DFT results

Task: estimate the r2SCAN meta-GGA result for the 119Sn nuclear gamma resonance (NGR) spectrum of SnAgEr (P63mc).
Answer: Sn Mössbauer isomer shift with respect to CaSnO3 or SnO2 1.67 mm/s, Sn quadrupole splitting -0.47 mm/s, principal component of the electric field gradient at the tin site 5.72 ×10²¹ V/m² and asymmetry parameter of the electric field gradient at Sn 0.00

Q: What does r2SCAN+rVV10 give for the 119Sn nuclear gamma resonance (NGR) spectrum of SnInICl2 (P1)?
A: The Sn Mössbauer isomer shift with respect to CaSnO3 or SnO2 is 3.76 mm/s, the Sn quadrupole splitting is 1.12 mm/s, the principal component of the electric field gradient at the tin site is -13.3 ×10²¹ V/m² and the asymmetry parameter of the electric field gradient at Sn is 0.26.